Simulation summary

CePaSe2 (R-3m) by r2SCAN -> μ_Ce -1.05 Bohr magnetons, μ_Pa 1.12 Bohr magnetons
Sc4SnC2S (P-6m2) by r2SCAN -> N(EF) 0.19 per eV per atom
SrCu2Si2 (strontium copper silicide) (I4/mmm) by SOGGA -> calculated energy gap 0.00 eV
Ti2TaZn (P4/mmm) by r2SCAN -> size of the spin moment per titanium atom with spin-orbit interaction included 1.02 Bohr magnetons
Sc4InN3 (scandium indium nitride) (P63/mmc), (0001)-oriented surface by RPBE (remark: on the Sc side of (0001), next to Sc) -> RPBE dissociative adsorption energy of H2 (adjacent fragments) -2.64 eV
PuNbO4 (plutonium niobium oxide) (C2/c) by HSE06 -> calculated energy gap 2.64 eV
GdCuO2 (R-3m), (11-20) surface, ending in GdCuO2 over GdCuO2 by r2SCAN -> outward relaxation of surface O atoms relative to the slab center -0.13 Å, outward relaxation of surface Cu atoms relative to the slab center -0.19 Å, outward relaxation of surface Gd atoms relative to the slab center -0.18 Å
V-Rh compound VRh (Pmma) by PET-OMAD-S (machine-learned potential) -> formation enthalpy -0.38 eV/atom
Ca3BiO3Cl3 (Pnma) by r2SCAN -> F_vib(50 K) 43 meV per atom, F_vib(100 K) 39 meV per atom, F_vib(200 K) 23 meV per atom, F_vib(298 K) -3 meV per atom, F_vib(600 K) -124 meV per atom, F_vib(1000 K) -341 meV per atom
Sr-Rh-Ag compound Sr4RhAg3 (R-3m) by PBEsol -> bulk elastic modulus 38 GPa
Ca5Ti2N6 (calcium titanium nitride) (P-1) by r2SCAN -> me* (DOS) 0.81 m_0, effective conduction band density of states (300 K) 1.8e+19 per cm³, E_CB2 − E_CB1 0.32 eV, hole effective mass mh* 3.8 m_0, hole DOS mass mdh 5.0 m_0, valence band effective density of states Nv at 300 K 2.8e+20 per cm³
BeFe2PaO6 (beryllium iron protactinium oxide) (P1) by r2SCAN+U -> total magnetic moment per atom 0.00 μB per atom
Y2CoPdO6 (P21/c), at 300 K by r2SCAN+U -> median heat-carrier MFP 33 nm, median group velocity vg of the heat carriers 3.1 km s⁻¹, median lifetime of heat-carrying phonons 8.5 ps
Y-Zr-Ag compound YZrAg (Cmcm) by r2SCAN (remark: metallic, and in good metals electrons carry most of the heat) -> K/G 2.25, longitudinal speed of sound 4.26 km s⁻¹, shear wave velocity 2.25 km s⁻¹, average speed of sound 2.51 km s⁻¹, Debye characteristic temperature 260 K, amorphous limit of the lattice thermal conductivity 0.59 W m-1 K-1
TaNi9Ge2 (tantalum nickel germanide) (P4/mmm) by r2SCAN -> Ta 5d partial density of states at the Fermi level per eV per Ta atom 0.19, Ni 3d partial density of states at the Fermi level per eV per Ni atom 0.31, Ge 4s partial density of states at the Fermi level per eV per Ge atom 0.004, Ge 4p partial density of states at the Fermi level per eV per Ge atom 0.30
Mg-Ni-Sn compound MgNi2Sn2 (Pmmn) by r2SCAN -> elastic constant C44 55.1 GPa, elastic constant C55 57.0 GPa, elastic constant C66 45.3 GPa
Sr2PdO3 (strontium palladium oxide) (Immm) by r2SCAN -> axial strain εa (%) at a volume strain of 1% 0.54, percentage b-axis strain at 1% volumetric strain 0.22, percentage change in lattice constant c for a volume change of 1% 0.24
Y-Pt-Ga compound Y3Pt2Ga4 (C2/m), (110)-oriented surface, 7.9 Å film by PET-OMat-S (machine-learned potential) -> surface energy σ 1.10 J/m²
KPuO(PO4) (C2/c) by r2SCAN+U -> total magnetic moment per atom 0.50 μB per atom
Ca2AlVO5 (calcium aluminum vanadium oxide) (Cm) by r2SCAN+U and HSE06 -> ε_inf 3.70, ionic dielectric constant ε_ion 10.0, refractive index n 1.92, Δn 0.198, sub-bandgap reflectance 0.100, αe 12.2 Å³ per formula unit
Ba2InWO6 (barium indium tungsten oxide) (I4/mmm) by r2SCAN+U shifted to the HSE06 gap -> calculated offset of the absorption onset above the band gap 1.41 eV, optical absorption edge at 10 μm⁻¹ (direct transitions only) 3.00 eV, direct-transition absorption coefficient α(589 nm) 0.054 per μm, ideal solar cell efficiency η (thickness L = 0.5 μm, direct absorption) 3.9 %
HfTa2TiN2 (Pm) by PBEsol -> frequency of the lowest Γ-point optical mode (negative values denote imaginary frequencies) 129.1 cm⁻¹, total EPC strength λ 0.253, electronic mean free path at T = 300 K 7.532 nm
C12H12Cl4N10Zn (P-1) by r2SCAN+rVV10 -> first-neighbor distance r(N–H) 1.03 Å, first-neighbor distance r(C–H) 1.08 Å, nearest-neighbour N–N distance 1.31 Å, first-neighbor distance r(C–N) 1.33 Å, first-neighbor distance r(H–Cl) 2.06 Å, first-neighbor distance r(Zn–Cl) 2.23 Å
Zr-Ta-Rh compound ZrTaRh2 (Amm2) by r2SCAN -> absorptive part ε2 of the interband dielectric function averaged from 800 to 2500 nm 37
La-Ni-Ga compound La3Ni6Ga2 (Im-3m) by r2SCAN -> total magnetic moment per atom 0.00 μB per atom
lithium beryllium silicate (C2221), mobile electrons by HSE06 + SOC -> (PF/τ)_max (300 K) 3.1 ×10¹⁰ W/(m K² s), (PF/τ)_max (600 K) 8.7 ×10¹⁰ W/(m K² s), (PF/τ)_max (900 K) 16 ×10¹⁰ W/(m K² s)
Fe-Co-Pt compound Fe2CoPt8 (C2/m) by r2SCAN -> μ_Fe 3.44 Bohr magnetons, μ_Co 2.26 Bohr magnetons
Ni3RhAs8 (P2/m) by r2SCAN -> bulk elastic modulus 129 GPa
TiNbAlN (P-6m2) by PBEsol -> frequency of the lowest Γ-point optical mode (negative values denote imaginary frequencies) 90.09 cm⁻¹
LaCrS3 (lanthanum chromium sulfide) (Pnma), (010)-oriented surface, 5.7 Å film by r2SCAN+rVV10 -> total magnetic moment per atom 0.60 μB per atom
δ′-Ti2N (I41/amd), +2% biaxial strain in the (001) plane by HSE12s -> frequency of the lowest Γ-point optical mode (negative values denote imaginary frequencies) 229.0 cm⁻¹
Ti4CN (P21/c) by r2SCAN -> absorption cross section per unit volume of a small sphere in water from 400 to 700 nm 14 μm²/μm³, absorption cross section per unit volume of a small sphere in water from 700 to 1350 nm 6.5 μm²/μm³